{"compound": "C14H11N3O5", "space_group": "P-1", "method": "r²SCAN+rVV10", "number of 2p electrons per carbon atom in filled states": 2.7, "carbon 2p band centre (filled states only, valence band top at zero) [eV]": -4.82, "number of 1s electrons per hydrogen atom in filled states": 0.7, "hydrogen 1s band centre (filled states only, valence band top at zero) [eV]": -5.50, "number of 2p electrons per oxygen atom in filled states": 4.4, "oxygen 2p band centre (filled states only, valence band top at zero) [eV]": -3.43}